DFT-HSE06 gives CuCd$_{2}$GaSe$_{4}$ (Pmn2$_{1}$) a calculated bandgap energy of 1.36 eV.